Simulation summary

[r2SCAN shifted to the HSE06 gap] Cs₂GeO₃ [P2₁/c, monoclinic]: lowest photon energy with direct absorption coefficient α_dir ≥ 1 μm⁻¹ = 5.22 eV, calculated onset–gap separation (E_onset − E_gap) = 0.44 eV, lowest photon energy with direct absorption coefficient α_dir ≥ 10 μm⁻¹ = 6.13 eV, direct absorption coefficient at 589 nm = 0.00 per μm, ideal PCE at 0.5 μm absorber thickness (direct transitions only) = 0.0 %
[r2SCAN+rVV10 shifted to the HSE06 gap] C₆H₁₆Cl₄N₄Pt [P2₁/c, monoclinic]: lowest photon energy with direct absorption coefficient α_dir ≥ 1 μm⁻¹ = 3.78 eV, calculated onset–gap separation (E_onset − E_gap) = 0.64 eV, lowest photon energy with direct absorption coefficient α_dir ≥ 10 μm⁻¹ = 4.56 eV, direct absorption coefficient at 589 nm = 0.00 per μm, ideal PCE at 0.5 μm absorber thickness (direct transitions only) = 0.9 %
[r2SCAN shifted to the HSE06 gap] 12R-AlNaCs₂F₆: lowest photon energy with direct absorption coefficient α_dir ≥ 1 μm⁻¹ = 9.47 eV, calculated onset–gap separation (E_onset − E_gap) = 0.26 eV, lowest photon energy with direct absorption coefficient α_dir ≥ 10 μm⁻¹ = 10.17 eV, direct absorption coefficient at 589 nm = 0.00 per μm, ideal PCE at 0.5 μm absorber thickness (direct transitions only) = 0.0 %
[r2SCAN shifted to the HSE06 gap] TlPrMo2O8 [P4/nnc] (remark: 4f levels left out): lowest photon energy with direct absorption coefficient α_dir ≥ 1 μm⁻¹ = 4.71 eV, calculated onset–gap separation (E_onset − E_gap) = 0.08 eV, lowest photon energy with direct absorption coefficient α_dir ≥ 10 μm⁻¹ = 5.01 eV, direct absorption coefficient at 589 nm = 0.00 per μm, ideal PCE at 0.5 μm absorber thickness (direct transitions only) = 0.0 %